First-principles data

LaMgPd (P-62m) was studied in r²SCAN, where its unscreened free-carrier plasma energy ħω_p equals 3.08 eV, its minimum Drude plasma frequency over polarization directions equals 2.76 eV, its energy of the lowest plasmon mode equals 10.51 eV, its plasmonic quality factor −ε1/ε2 at 633 nm equals 0.68, its solar absorptance αs (opaque) equals 38 % and its VLT (10 nm film) equals 37 %.
Free holes in elpasolite-type (NH4)2NaGaF6 was studied in r2SCAN+SOC (remark: The holes are so heavy that they may hop rather than move in bands, which the calculation assumes), where its peak relaxation-time-normalized power factor at 300 K equals 20 ×10¹⁰ W/(m K² s), its peak relaxation-time-normalized power factor at 600 K equals 20 ×10¹⁰ W/(m K² s) and its peak relaxation-time-normalized power factor at 900 K equals 18 ×10¹⁰ W/(m K² s).
CsPbAs (R3m) was studied in r2SCAN+rVV10, where its hole effective mass in the ab plane equals 0.51 m_0 and its mh* along c equals 0.33 m_0.
Within r²SCAN, CdAs (Pbca) (remark: without LO-TO splitting) is found to have a highest Γ-point phonon frequency of 242 cm^-1.
Within r2SCAN+rVV10, Ag6PaCl12 (R-3) is found to have a calculated VBM–CBM gap of 0.00 eV.
Ti5Te (Cmmm) was studied in r²SCAN, where its Ti 3d PDOS per atom integrated over occupied states equals 3.0, its centre of gravity of the occupied Ti 3d states with respect to the Fermi energy equals -1.28 eV, its Te 5s PDOS per atom integrated over occupied states equals 1.6, its centre of gravity of the occupied Te 5s states with respect to the Fermi energy equals -13.35 eV, its Te 5p PDOS per atom integrated over occupied states equals 4.4 and its centre of gravity of the occupied Te 5p states with respect to the Fermi energy equals -5.35 eV.
NbMn4Pt15 (P4/mmm) was studied in r²SCAN, where its intraband plasma frequency equals 3.79 eV, its root-mean-square Fermi velocity equals 3.56 ×10⁵ m/s, its interconnect figure of merit ρλ equals 14.1 ×10⁻¹⁶ Ω m², its ωp,min equals 3.20 eV, its largest principal value of ωp equals 4.06 eV and its ρλ product along the best axis equals 12.6 ×10⁻¹⁶ Ω m².
When ZnSO4 (Pnma) is measured, the cohesive energy is 2389 kJ/mol (atomisation enthalpy at 298 K) and the density is 3.8 g/cm³. anhydrous zinc sulfate (ZnSO4) (I-4) was studied in r²SCAN, where its E above hull equals 15 meV atom⁻¹, its energy of cohesion equals 4.18 eV/atom and its crystal density equals 2.99 g/cm³.
Within r2SCAN+rVV10, SrSn3Te4 (Pm-3m) is found to have a volume of 33.3 A^3/atom.
Within HSE06, Sn on Al's site in amorphous AlN (remark: this method missed its lab check in oxides; a learned potential made the glass; only 3 of 6 sites gave a value) is found to have a standard deviation over sites of the vertical charge transition level above the VBM, charge +1 to 0 of 0.41 eV.
Within r²SCAN, BaVN2 (010) (Cmce) (Ba-terminated, with N beneath) is found to have a Ba surface-atom displacement along the outward normal, referenced to the slab center of -0.03 Å.
Within r²SCAN, ZrNb3N4 (I4/mmm) is found to have a volume of 11.0 A^3/atom.
PdPt3Au (C2/m) was studied in r²SCAN, where its Pd 4d PDOS per atom integrated over occupied states equals 9.3, its centre of gravity of the occupied Pd 4d states with respect to the Fermi energy equals -2.67 eV, its Pt 5d PDOS per atom integrated over occupied states equals 9.0, its centre of gravity of the occupied Pt 5d states with respect to the Fermi energy equals -3.07 eV, its Au 5d PDOS per atom integrated over occupied states equals 9.7 and its centre of gravity of the occupied Au 5d states with respect to the Fermi energy equals -4.30 eV.
Ca2ScIr4Ge3 (P-4m2) was studied in r²SCAN, where its DOS at EF equals 0.39 per eV per atom.
K2NaOBr (P4/mmm) was studied in PBEsol, where its lowest optical phonon frequency at Γ (imaginary shown as negative) equals 36.51 cm^-1.
Within PBEsol, Zr3Ta6B2C (C2/m) is found to have a ΔHf of -0.26 eV/atom.
Ir5Sn7 (I4mm) (at 600 K) was studied in r²SCAN (remark: metallic, and in good metals electrons carry most of the heat; by r2SCAN, their part is 12 W/(m K) at 300 K; the lattice part leaves out scattering by electrons, so may be too high), where its lattice heat conductivity equals 1.4 W/m·K, its kL (no isotope scattering) equals 1.4 W/m·K, its κph with boundary scattering for 100 nm grains equals 1.1 W/m·K, its thermal diffusivity α (lattice only) equals 0.66 mm²/s, its volumetric heat capacity at constant volume equals 2.06 MJ/(m³ K) and its mode-heat-capacity-weighted average anharmonic linewidth as a percentage of frequency equals 4.7.
MgVO3 (P-1) (at 600 K) was studied in r2SCAN+U, where its volumetric heat capacity at constant volume equals 3.79 MJ/(m³ K).
Within r2SCAN+rVV10, Zn3SnSb3 (R-3) is found to have a partial DOS of Zn 3d states at EF per eV and Zn atom of 0.012, a partial DOS of Sn 5s states at EF per eV and Sn atom of 0.16, a partial DOS of Sn 5p states at EF per eV and Sn atom of 0.14, a partial DOS of Sb 5s states at EF per eV and Sb atom of 0.012 and a partial DOS of Sb 5p states at EF per eV and Sb atom of 0.47.
K2CaMgP2 (Ibam) was studied in r2SCAN+rVV10 shifted to the HSE06 gap, where its calculated E_onset − Eg equals 0.33 eV, its photon energy at which the direct absorption coefficient reaches 10 μm⁻¹ equals 3.06 eV, its 589 nm absorption coefficient due to k-conserving transitions equals 0.00 per μm and its photovoltaic efficiency limit of a 0.5 μm film from direct optical transitions equals 8.4 %.
ZrZnAl2 (111) (P4/mmm) was studied in RPBE (remark: on (111), C next to Al and Zr, O to Zr), where its dissociative adsorption barrier of gas-phase CO2 (RPBE) equals 0.10 eV.
Within PBEsol, Rh4CoPtAl6 (P4/mmm) is found to have a density of states within about 0.4 eV of the Fermi energy of 0.335 states/eV per atom, a spin polarization near EF of 2.64 % and a largest on-site spin moment of 0.218 Bohr magnetons.
β-Al0.5In0.5GaO3/β-Al1.5In0.5O3 on β-Al0.5In0.5GaO3(−201) was studied in a dielectric-dependent hybrid+SOC (remark: this method failed a lab check: barrier for holes), where its band offset VBM(β-Al0.5In0.5GaO3) − VBM(β-Al1.5In0.5O3) equals 0.506 eV.
W2MoS4Se2 (P-6m2) was studied in LDA, where its calculated min. direct gap equals 1.161 eV.
CuPdTe4 (100) (P2/m) was studied in r²SCAN, where its specific surface energy equals 0.24 J/m².
Within HSEsol, of the electrons alone, at long wavelengths, Li2GeTe3 (Cmc21) is found to have an optical birefringence of 0.234 and a refractive index of 2.539.
Within r²SCAN, MnRu4Al3 (Pmmm) is found to have a hyperbolic bandwidth of 0.00 eV and a mean interband ε″ (800–2500 nm) of 37.
Na3Li3Fe2F12 fluoride garnet (at 300 K) was studied in r2SCAN+U, where its Λ_median of heat-carrying phonons equals 10 nm, its median group velocity vg of the heat carriers equals 2.7 km/s and its thermal-conductivity-weighted median phonon lifetime equals 3.8 ps.
Within r²SCAN, Mg22Ti6O27 (P-1) is found to have a shear modulus of 132 GPa and an elastic modulus of 316 GPa.
Within r²SCAN, SrAuZn11 (C2/m) is found to have a volume of 16.3 A^3/atom.
Within AM05, Hf3TiCN3 (Pm-3m) is found to have a volume of 11.2 A^3/atom.
BaCaSn (Pnma) (at 600 K) was studied in r²SCAN, where its κL along a in a single 100 nm grain equals 0.61 W/m·K, its phonon thermal conductivity in the b direction inside one 100 nm grain equals 0.73 W/m·K and its κL ∥ c (within one 100 nm grain) equals 0.62 W/m·K.